Computed values

r2SCAN+rVV10 run on non-crystalline La2O3-SiO2-Al2O3 (41.3 mol% SiO2 and 16.7 mol% Al2O3, balance La2O3) (remark: a learned potential made the glass) finished: average Born effective charge of Al = 2.68 e, average Born effective charge of La = 4.00 e, average Born effective charge of O = -2.15 e, average Born effective charge of Si = 3.16 e
r2SCAN+rVV10 run on non-crystalline SiO2-BaO (36 mol% BaO, balance SiO2) (remark: a learned potential made the glass) finished: average Born effective charge of Ba = 2.61 e, average Born effective charge of O = -1.79 e, average Born effective charge of Si = 3.10 e
r2SCAN+rVV10 run on non-crystalline Al2O3-GeO2-SrO (36.1 mol% Al2O3 and 15 mol% SrO, balance GeO2) (remark: a learned potential made the glass) finished: average Born effective charge of Al = 2.76 e, average Born effective charge of Ge = 3.31 e, average Born effective charge of O = -1.80 e, average Born effective charge of Sr = 2.52 e
r2SCAN+rVV10 run on non-crystalline Si0.58B0.42O0.97N0.55 (remark: a learned potential made the glass) finished: average Born effective charge of B = 2.07 e, average Born effective charge of N = -1.99 e, average Born effective charge of O = -1.70 e, average Born effective charge of Si = 3.21 e
r2SCAN+rVV10 run on amorphous Ti52Si30La18 oxide (remark: a learned potential made the glass) finished: average Born effective charge of La = 4.33 e, average Born effective charge of O = -2.26 e, average Born effective charge of Si = 3.69 e, average Born effective charge of Ti = 4.67 e
r2SCAN+rVV10 run on non-crystalline Si0.48N0.52 (ρ = 2.539 g/cm³) (remark: a learned potential made the glass) finished: average Born effective charge of N = -2.58 e, average Born effective charge of Si = 2.80 e
r2SCAN+rVV10 run on non-crystalline Al0.52B0.48O0.61N0.59 (remark: a learned potential made the glass) finished: average Born effective charge of Al = 2.75 e, average Born effective charge of B = 2.05 e, average Born effective charge of N = -2.14 e, average Born effective charge of O = -1.87 e
r2SCAN+rVV10 run on non-crystalline SiO2/ZnO-doped SnO2 (12 mol% SiO2 and 8 mol% ZnO) (remark: a learned potential made the glass) finished: average Born effective charge of O = -2.02 e, average Born effective charge of Si = 3.43 e, average Born effective charge of Sn = 4.10 e, average Born effective charge of Zn = 2.33 e
r2SCAN+rVV10 run on non-crystalline In2O3-ZnO-HfO2 (29 mol% ZnO and 9.7 mol% HfO2, balance In2O3) (remark: a learned potential made the glass) finished: average Born effective charge of Hf = 4.93 e, average Born effective charge of In = 3.27 e, average Born effective charge of O = -2.20 e, average Born effective charge of Zn = 2.16 e
r2SCAN+rVV10 run on non-crystalline Te72Si28 (remark: a learned potential made the glass) finished: average Born effective charge of Si = 1.80 e, average Born effective charge of Te = -0.70 e
r2SCAN+rVV10 run on non-crystalline Ta2O5-TiO2-SiO2-La2O3 (29.1 mol% Ta2O5, 27.8 mol% SiO2 and 3.3 mol% La2O3, balance TiO2) (remark: a learned potential made the glass) finished: average Born effective charge of La = 4.55 e, average Born effective charge of O = -2.35 e, average Born effective charge of Si = 3.96 e, average Born effective charge of Ta = 6.06 e, average Born effective charge of Ti = 4.76 e
r2SCAN+rVV10 run on amorphous In83Si17 oxide (remark: a learned potential made the glass) finished: average Born effective charge of In = 3.25 e, average Born effective charge of O = -2.05 e, average Born effective charge of Si = 3.25 e
r2SCAN+rVV10 run on non-crystalline TiO2-Ta2O5-Al2O3 (19.6 mol% Ta2O5 and 11.1 mol% Al2O3, balance TiO2) (remark: a learned potential made the glass) finished: average Born effective charge of Al = 3.29 e, average Born effective charge of O = -2.46 e, average Born effective charge of Ta = 6.32 e, average Born effective charge of Ti = 5.02 e
r2SCAN+rVV10 run on non-crystalline SiO2-P2O5-ZnO (20 mol% ZnO and 11.1 mol% P2O5, balance SiO2) (remark: a learned potential made the glass) finished: average Born effective charge of O = -1.61 e, average Born effective charge of P = 3.45 e, average Born effective charge of Si = 3.29 e, average Born effective charge of Zn = 2.01 e
r2SCAN+rVV10 run on non-crystalline Si0.58H0.42 (ρ = 1.881 g/cm³) (remark: a learned potential made the glass) finished: average Born effective charge of H = -0.56 e, average Born effective charge of Si = 0.40 e
r2SCAN+rVV10 run on non-crystalline SiO2-Al2O3-MgO-SrO (17.4 mol% MgO, 12 mol% SrO and 8.7 mol% Al2O3, balance SiO2) (remark: a learned potential made the glass) finished: average Born effective charge of Al = 2.68 e, average Born effective charge of Mg = 2.01 e, average Born effective charge of O = -1.69 e, average Born effective charge of Si = 3.11 e, average Born effective charge of Sr = 2.42 e
r2SCAN+rVV10 run on non-crystalline Si0.64B0.36O0.5N0.88 (remark: a learned potential made the glass) finished: average Born effective charge of B = 2.06 e, average Born effective charge of N = -2.17 e, average Born effective charge of O = -1.82 e, average Born effective charge of Si = 3.26 e
r2SCAN+rVV10 run on non-crystalline Ge46Se36As18 (remark: a learned potential made the glass) finished: average Born effective charge of As = -0.51 e, average Born effective charge of Ge = 1.70 e, average Born effective charge of Se = -1.87 e
r2SCAN+rVV10 run on amorphous Hf58Y33Si9 oxynitride with 22% N (remark: a learned potential made the glass) finished: average Born effective charge of Hf = 4.72 e, average Born effective charge of N = -2.99 e, average Born effective charge of O = -2.50 e, average Born effective charge of Si = 3.22 e, average Born effective charge of Y = 3.89 e
r2SCAN+rVV10 run on amorphous Hf57Al31Ti6Zr6 oxide (remark: a learned potential made the glass) finished: average Born effective charge of Al = 2.99 e, average Born effective charge of Hf = 4.91 e, average Born effective charge of O = -2.34 e, average Born effective charge of Ti = 4.56 e, average Born effective charge of Zr = 4.99 e
r2SCAN+rVV10 run on non-crystalline SiO2-doped Al2O3 (14.8 mol% SiO2) (remark: a learned potential made the glass) finished: average Born effective charge of Al = 2.80 e, average Born effective charge of O = -1.84 e, average Born effective charge of Si = 3.18 e
r2SCAN+rVV10 run on amorphous Si79Al11B10 oxide (remark: a learned potential made the glass; the cells have voids) finished: average Born effective charge of Al = 2.62 e, average Born effective charge of B = 2.25 e, average Born effective charge of O = -1.61 e, average Born effective charge of Si = 3.19 e
r2SCAN+rVV10 run on non-crystalline Si0.89Ca0.11O0.72N0.78 (remark: a learned potential made the glass) finished: average Born effective charge of Ca = 2.45 e, average Born effective charge of N = -2.24 e, average Born effective charge of O = -1.90 e, average Born effective charge of Si = 3.20 e
r2SCAN+rVV10 run on non-crystalline SiO2-Al2O3-ZrO2 (22 mol% Al2O3 and 11 mol% ZrO2, balance SiO2) (remark: a learned potential made the glass) finished: average Born effective charge of Al = 2.68 e, average Born effective charge of O = -1.72 e, average Born effective charge of Si = 3.21 e, average Born effective charge of Zr = 4.42 e
r2SCAN+rVV10 run on amorphous Ta65Sc35 oxide (remark: a learned potential made the glass) finished: average Born effective charge of O = -2.48 e, average Born effective charge of Sc = 4.02 e, average Born effective charge of Ta = 6.05 e
r2SCAN+rVV10 run on amorphous La59Hf41 oxynitride with 28% N (remark: a learned potential made the glass) finished: average Born effective charge of Hf = 4.39 e, average Born effective charge of La = 4.14 e, average Born effective charge of N = -3.22 e, average Born effective charge of O = -2.69 e
r2SCAN+rVV10 run on non-crystalline La2O3-Al2O3-ZrO2 (38.7 mol% Al2O3 and 11.3 mol% ZrO2, balance La2O3) (remark: a learned potential made the glass) finished: average Born effective charge of Al = 2.68 e, average Born effective charge of La = 4.04 e, average Born effective charge of O = -2.29 e, average Born effective charge of Zr = 4.71 e
r2SCAN+rVV10 run on non-crystalline Si0.91Zr0.09O0.8N0.8 (remark: a learned potential made the glass) finished: average Born effective charge of N = -2.28 e, average Born effective charge of O = -1.92 e, average Born effective charge of Si = 3.26 e, average Born effective charge of Zr = 4.39 e
r2SCAN+rVV10 run on amorphous Al52Hf48 oxide (remark: a learned potential made the glass) finished: average Born effective charge of Al = 2.94 e, average Born effective charge of Hf = 4.77 e, average Born effective charge of O = -2.20 e
r2SCAN+rVV10 run on non-crystalline Al2O3-HfO2-Ta2O5 (27.6 mol% HfO2 and 5.2 mol% Ta2O5, balance Al2O3) (remark: a learned potential made the glass) finished: average Born effective charge of Al = 2.89 e, average Born effective charge of Hf = 4.62 e, average Born effective charge of O = -2.01 e, average Born effective charge of Ta = 5.11 e
r2SCAN+rVV10 run on non-crystalline Si0.75Ba0.15Al0.1O1.4N0.27 (remark: a learned potential made the glass; the cells have voids) finished: average Born effective charge of Al = 2.76 e, average Born effective charge of Ba = 2.59 e, average Born effective charge of N = -2.07 e, average Born effective charge of O = -1.76 e, average Born effective charge of Si = 3.15 e
r2SCAN+rVV10 run on non-crystalline Ga2O3-In2O3-SnO2-ZnO (21.3 mol% Ga2O3, 20.6 mol% In2O3 and 17 mol% ZnO, balance SnO2) (remark: a learned potential made the glass) finished: average Born effective charge of Ga = 3.03 e, average Born effective charge of In = 3.33 e, average Born effective charge of O = -2.09 e, average Born effective charge of Sn = 4.04 e, average Born effective charge of Zn = 2.20 e